First-principles data

formula, space group, method, result
Bi₂Ti₂O₇, "Cc, No. 9", r²SCANh, optical dielectric constant 5.94; frequency of the lowest-lying optic mode at the zone centre 29 1/cm; highest Γ-point phonon frequency including LO–TO splitting 827 1/cm
NaErO2, C2/c, HSE06, optical dielectric constant 3.27; index of refraction 1.81; double refraction 0.083; sub-bandgap reflectance 0.083; electronic dipole polarizability 5.39 Å³ per formula unit
AgSeF₅, "Cc, No. 9", HSE06, optical dielectric constant 2.52; index of refraction 1.59; double refraction 0.132; sub-bandgap reflectance 0.051; electronic dipole polarizability 8.08 Å³ per formula unit
BaTi2F10, C2/c, r2SCAN, optical dielectric constant 2.62; ionic contribution to the dielectric constant 7.88; index of refraction 1.62; double refraction 0.018; sub-bandgap reflectance 0.056; electronic dipole polarizability 14.9 Å³ per formula unit